Simulation summary

According to optB88-vdW, alpha-MnSO₄ has a conventional cell volume (24 atoms) of 290.2 Å³.
At the DFT (PBEsol) level, Fe₄CoSn₄ in I4/m, no. 87 shows a conventional cell volume (Z = 2) of 306.8 Å³.
At the r2SCAN+rVV10 level, Bi2IrTe5 in P-1 shows a conventional cell volume of 2058 Å³ and a number of atoms in the cell of 64.
At the r2SCAN meta-GGA level, A15 Mo3Ge in Pm-3n shows a conventional cell volume (8 atoms) of 120.6 Å³ and a volume per atom of 15.08 Å³.
According to PET-OMat-S+D3(BJ) (machine-learned potential), KPF₆ in R3̄, no. 148 has a conventional cell volume (hexagonal axes) of 320.4 Å³ and a number of formula units Z of 3.
At the rMS-RPBEl level, B1 ScSe shows a conventional cell volume of 166.3 Å³ and a number of formula units Z of 4.
At the r2SCAN meta-GGA level, Y₃RhAu in P2₁/c, no. 14 shows a conventional cell volume of 505.4 Å³, a number of formula units Z of 4 and a volume per atom of 25.27 Å³.
According to OFR2, Ag₆InSb in I4/mmm, no. 139 has a conventional cell volume (Z = 2) of 299.9 Å³ and a volume per atom of 18.75 Å³.
According to SevenNet-0 (machine-learned potential), Cd2SeTe in P-6m2 has a conventional cell volume (4 atoms) of 107.2 Å³ and a volume per atom of 26.79 Å³.
At the DFT (PBEsol) level, NbMoPtNi in Pmmm, no. 47 shows a conventional cell volume (Z = 1) of 57.43 Å³.
At the DFT (PBEsol) level, Co4GaGe3 in R3 shows a conventional cell volume (hexagonal axes) of 286.1 Å³ and a number of formula units Z of 3.
At the r2SCAN meta-GGA level, BaPd₃Ag₂ in P6/mmm, no. 191 shows a conventional cell volume (Z = 1) of 122.7 Å³ and a volume per atom of 20.45 Å³.
According to AM05, ErPt3 in Pm-3m has a conventional cell volume (4 atoms) of 65.48 Å³ and a volume per atom of 16.37 Å³.
According to r2SCAN meta-GGA, LuAl₂ in P6/mmm, no. 191 has a conventional cell volume of 58.40 Å³, a number of atoms in the cell of 3 and a volume per atom of 19.47 Å³.
According to DFT (PBEsol), ZnAl₂B₆ in P6/mmm, no. 191 has a conventional cell volume of 77.32 Å³ and a number of formula units Z of 1.
According to rVV10, Sn₃PtS₆Se₂ in P3m1, no. 156 has a conventional cell volume (12 atoms) of 281.9 Å³.
At the DFT (PBEsol) level, Ti2FeAl in Fm-3m shows a conventional cell volume (Z = 4) of 227.8 Å³.
At the HSEsol level, CuPS in C2/c, no. 15 shows a conventional cell volume (24 atoms) of 418.8 Å³.
At the PET-OMat-S (machine-learned potential) level, Zr₂NbN₃ in P3̄m1, no. 164 shows a conventional cell volume (6 atoms) of 70.47 Å³ and a volume per atom of 11.74 Å³.
At the r2SCAN meta-GGA level, Ca₂CoAlCr₂O₈ in P2₁/c, no. 14 shows a conventional cell volume of 549.4 Å³, a number of formula units Z of 4 and a volume per atom of 9.810 Å³.
According to PET-OMat-S (machine-learned potential), Ni₃Ag₃Sn₂ in P4̄m2, no. 115 has a conventional cell volume (8 atoms) of 126.8 Å³.
At the r2SCAN meta-GGA level, CaCo2GeSi in I4mm shows a conventional cell volume (10 atoms) of 153.3 Å³.
According to r2SCAN+D3(BJ), MgCd2HgS4 in Amm2 has a conventional cell volume (16 atoms) of 391.3 Å³ and a volume per atom of 24.45 Å³.
According to r2SCAN meta-GGA, V₂RuB₂ in P4/mbm, no. 127 has a conventional cell volume (10 atoms) of 99.40 Å³.